According to r²SCAN+rVV10, Pd3Tl2Bi in P6/mmm has a net spin moment of 0.00 μB per atom.
At the r2SCAN level, Co2O4H in P2/m shows a net spin moment of 0.14 μB per atom.
At the PBEsol level, CaLaN2H in #186 shows a net spin moment of 0.00 μB per atom.
At the r²SCAN+U level, Na2NiFe2O5 in #11 (remark: the magnetic order is undecided) shows a net spin moment of 0.20 μB per atom.
At the r2SCAN level, NaCaPd2P2 in Pmc21 shows a net spin moment of 0.00 μB per atom.
At the PBE level, LuBiTeO6 in P-31c shows a net spin moment of 0.00 μB per atom.
At the r2SCAN level, W2BeB2 in #71 shows a net spin moment of 0.00 μB per atom.
At the r²SCAN+U level, calcite-type ferric borate in #167 shows a net spin moment of 0.00 μB per atom.
At the HSE06 level, MgMoO3(SeO3) in #198 shows a net spin moment of 0.00 μB per atom.
According to r2SCAN, UNpF9 in #89 has a net spin moment of 0.36 μB per atom.
According to r2SCAN, BaNiN in #131 has a net spin moment of 0.00 μB per atom.
At the r2SCAN level, Zr5NiSb9 in #85 shows a net spin moment of 0.00 μB per atom.
At the r²SCAN+rVV10 level, Ra2Pt2I in P63/mmc (remark: the magnetic order is undecided) shows a net spin moment of 0.04 μB per atom.
At the r2SCAN level, CrRuO4 in #65 shows a net spin moment of 0.02 μB per atom.
At the PBE level, LiAlW2N4 in #164 shows a net spin moment of 0.00 μB per atom.
At the PBE level, CsCuMgTe2 in #119 shows a net spin moment of 0.00 μB per atom.
At the r2SCAN level, CsSe in #71 shows a net spin moment of 0.00 μB per atom.
At the r2SCAN level, HfSeS in #216 shows a net spin moment of 0.00 μB per atom.
At the PBE level, yttrium sesquiselenide in #166 shows a net spin moment of 0.00 μB per atom.
At the r²SCAN+rVV10 level, USbS in P4/nmm (remark: the magnetic order is undecided) shows a net spin moment of 0.94 μB per atom.
At the r2SCAN level, lithium borocarbide in #194 shows a net spin moment of 0.00 μB per atom.
According to PBE, caesium tetrafluoroborate in #129 has a net spin moment of 0.00 μB per atom.
According to PBE, caesium oxide in #62 has a net spin moment of 0.00 μB per atom.
According to r2SCAN, wurtz-stannite copper zinc silicon sulfide has a net spin moment of 0.00 μB per atom.
According to r2SCAN, NaPtAs in #198 has a net spin moment of 0.00 μB per atom.
According to r2SCAN, GaPO4 in Pnma has a net spin moment of 0.00 μB per atom.
At the LDA level, MnCoNi6 in #123 shows a net spin moment of 1.02 μB per atom.
According to PBEsol, Li2FeNiO4 in I-4m2 (-1.6% biaxial strain in the (110) plane) has a net spin moment of 0.41 μB per atom.
According to r2SCAN, Cu3S2 in #115 has a net spin moment of 0.00 μB per atom.
At the r2SCAN level, niobyl phosphate in #12 shows a net spin moment of 0.00 μB per atom.
At the r²SCAN+U level, Ca2Fe2O7 in #227 shows a net spin moment of 0.55 μB per atom.
At the rev-vdW-DF2 level, mercury(II) bromide iodide in #62 shows a net spin moment of 0.00 μB per atom.